Computed values

* cubic zinc selenide, uniaxial strain ∥ [001]: -1.5%: PBEsol (remark: doubtful) mean electronic relative permittivity 7.432, long-wavelength refractive index (mean over directions) 2.726; vs expt.: unstrained ZnSe (F-43m): refractive index = 2.4 (mean value); unstrained ZnSe (cubic, F-43m): electronic permittivity = 5.9
* cubic cadmium sulphide [F-43m, #216]: PBEsol+D4 (remark: doubtful) mean electronic relative permittivity 6.394, long-wavelength refractive index (mean over directions) 2.529; vs expt.: electronic permittivity = 5.27 (zincblende), refractive index = 2.5 (hawleyite, at 589 nm)
* SrMgCdH6 [P312, #149]: r2SCAN mean electronic relative permittivity 3.900, long-wavelength refractive index (mean over directions) 1.975, birefringence (extraordinary less ordinary index) -0.108
* AuCNS [Pnnm, #58]: PBEsol (remark: doubtful) mean electronic relative permittivity 5.832, long-wavelength refractive index (mean over directions) 2.415
* orthorhombic perovskite yttrium indium oxide, +2.25% shear deformation between [001] and [010]: SG4 mean electronic relative permittivity 4.627, long-wavelength refractive index (mean over directions) 2.151
* Li2ZnSc2Se4S [Cm, #8]: r2SCAN mean electronic relative permittivity 4.989, long-wavelength refractive index (mean over directions) 2.234
* CdAlGeN3 [P21, #4]: PBEsol mean electronic relative permittivity 5.873, long-wavelength refractive index (mean over directions) 2.423
* Sr2AuO2I [R-3m, #166]: PBEsol+D3(BJ) mean electronic relative permittivity 4.223, long-wavelength refractive index (mean over directions) 2.055, birefringence (extraordinary less ordinary index) 0.030
* SrLaAuSTe2 [Cmcm, #63]: PBEsol (remark: doubtful) mean electronic relative permittivity 10.32, long-wavelength refractive index (mean over directions) 3.213
* AgBiSTe [R3m, #160]: PBEsol (remark: doubtful) mean electronic relative permittivity 27.47, long-wavelength refractive index (mean over directions) 5.241
* Sr2Ga2Al2Te5S3 [P1, #1]: r2SCAN mean electronic relative permittivity 5.899, long-wavelength refractive index (mean over directions) 2.429
* Mg2Cd3Se2Te3 [Imm2, #44], under 2 GPa: PBEsol (remark: doubtful) mean electronic relative permittivity 6.964, long-wavelength refractive index (mean over directions) 2.639
* MgCu2HfTe4 [I-42m, #121]: PBEsol (remark: doubtful) mean electronic relative permittivity 10.11, long-wavelength refractive index (mean over directions) 3.180
* Zn4InGaO7 [P63/mmc], -3.6% biaxial strain in the (11-20) plane, other dimensions held: r2SCAN+D3(BJ) mean electronic relative permittivity 4.016, long-wavelength refractive index (mean over directions) 2.004
* K2PbSe2O8 [R-3m, #166]: EV93 mean electronic relative permittivity 3.043, long-wavelength refractive index (mean over directions) 1.744, birefringence (extraordinary less ordinary index) -0.101
* Mg3ScGaO6 [R3m, #160]: SOGGA mean electronic relative permittivity 3.618, long-wavelength refractive index (mean over directions) 1.902, birefringence (extraordinary less ordinary index) -0.066
* CaMgTl2Br3Cl3 [P1, #1]: PBEsol (remark: doubtful: the cells may differ in a second way, such as a distortion that only some of them made, so their differences needn't come from the stated change) mean electronic relative permittivity 3.978
* NaLaHfO4 [P4/nmm, #129], keeping the NaLaTiO4 lattice: SOGGA11 mean electronic relative permittivity 3.991, long-wavelength refractive index (mean over directions) 1.998, birefringence (extraordinary less ordinary index) -0.086
* Y4SeO3F4 [I4mm, #107]: PBEsol mean electronic relative permittivity 4.777, long-wavelength refractive index (mean over directions) 2.186, birefringence (extraordinary less ordinary index) -0.179
* BaSnWO6 [P312, #149], keeping the BaPtWO6 lattice: LDA mean electronic relative permittivity 4.076, long-wavelength refractive index (mean over directions) 2.019, birefringence (extraordinary less ordinary index) -0.242
* Mg2Zn2Se3Te [R3m]: PBEsol (remark: doubtful) mean electronic relative permittivity 6.417, long-wavelength refractive index (mean over directions) 2.533
* Ti2SnO6 [P-31m]: PBEsol mean electronic relative permittivity 6.291, mean lattice thermal conductivity at 300 K 9.630 W/(m K), lattice thermal conductivity across the c axis at 300 K 9.794 W/(m K), lattice thermal conductivity along the c axis at 300 K 9.300 W/(m K), mean lattice thermal conductivity at 300 K with a single isotope of each element 9.714 W/(m K)
* FrAgCu2Te2 [C2/m, #12]: PBEsol (remark: doubtful) mean electronic relative permittivity 6.157, long-wavelength refractive index (mean over directions) 2.481
* RbPbTlBr6 [P312, #149], -0.75% equibiaxial strain in (11-20): PBEsol mean electronic relative permittivity 3.730, long-wavelength refractive index (mean over directions) 1.931